Computed values

At the DFT-r2SCAN level, orthorhombic Ca3SnF2 (Cmcm, no. 63) shows a formation energy of -2.5 eV/atom. At the DFT-r2SCAN level, tetragonal CaPb3W4O16 (P-4, no. 81) shows a formation energy of -2.3 eV/atom. At the MACE-MPA-0 (machine-learned potential) level, tetragonal Pb3Sn2SSe4 (I4/mmm, no. 139) shows a formation energy of -0.5 eV/atom. At the r2SCAN+rVV10 level, monoclinic Rb2Cu2ThTe4 (C2/m, no. 12) shows a formation energy of -1.0 eV/atom.